DFT results

Formula & Symmetry & System & Theory & Result \\
\hline
SrSc2O4 & Pnma & electrons & r2SCAN with spin–orbit coupling & 600 K Seebeck coefficient when doped to 1e+18 carriers per cubic centimeter -584 uV/K; 600 K Seebeck coefficient when doped to 1e+19 carriers per cubic centimeter -387 uV/K; 600 K Seebeck coefficient when doped to 1e+20 carriers per cubic centimeter -199 uV/K; 600 K Seebeck coefficient when doped to 1e+21 carriers per cubic centimeter -61 uV/K \\
Ca$_{2}$YTaN$_{4}$ & P2/m & - & r2SCAN meta-GGA & V$_{zz}$(Y) 5.96 ×10²¹ V/m²; quadrupole asymmetry parameter for yttrium 0.78; V$_{zz}$(Ta) -29.4 ×10²¹ V/m²; quadrupole asymmetry parameter for tantalum 0.22; unsigned quadrupole coupling constant (QCC) of Ta 2256 MHz; highest Ta NQR frequency 481 MHz \\
NpRh$_{2}$Ge$_{2}$ & I4/mmm & - & HSE06 hybrid DFT & V/N 17.9 Å³ per atom \\
CaFeTaO$_{5}$ & C2/c & - & r2SCAN+U & spacing between the uppermost valence band and the next one of like spin 0.01 eV \\
GaAl3N4 & Pm & N 1s core level & HSE06 hybrid DFT & core-electron binding energy (CEBE) measured from the VB top 393.98 eV \\
Ti$_{2}$TaB$_{4}$ & Immm & - & r2SCAN meta-GGA & unscreened intraband plasma energy 4.16 eV; smallest principal Drude plasma energy ħω_p 3.68 eV; lowest bulk plasmon energy 22.32 eV; solar absorptance of an opaque sample 46 %; daylight transmittance of a 10 nm film 23 %; energy width ΔE of the hyperbolic window 0.00 eV \\
RuPt & P4/mmm & - & MACE-MPA-0 (machine-learned potential) & V/N 14.6 Å³ per atom \\
Pb$_{2}$Np$_{3}$S$_{8}$ & C2/m & - & r2SCAN+rVV10 & V/N 28.3 Å³ per atom \\